Calculated properties

* Li7CaGe2 (lithium calcium germanide) in R-3m: r²SCAN volume of the unit cell (hexagonal axes, 30 atoms) 537.9 Å³
* Ti4MoCo in Cmmm: r²SCAN unit cell volume (12 atoms) 182.0 Å³
* Na2Rb2SeTe in P4mm: SCAN unit cell volume 203.8 Å³, number of formula units Z 1, volume per atom 33.97 Å³
* AgCuSc2Se4 (silver copper scandium selenide) in I-42m: AM05+U cell volume (16 atoms) 404.4 Å³, volume per atom 25.27 Å³
* Cu2HgGeS2Se2 in C2: HSE cell volume V 348.1 Å³, number of atoms in the cell 16
* ordered GeTe0.875Se0.125 in R3m: r2SCAN+rVV10 cell volume (hexagonal axes, 48 atoms) 1285 Å³
* Ta5Ti3 intermetallic in P4/mmm: r²SCAN unit cell volume (Z = 1) 141.6 Å³, volume per atom 17.70 Å³
* Ag2RaGeS4 in I-42m: r²SCAN unit-cell volume (Z = 2) 391.5 Å³, volume per atom 24.47 Å³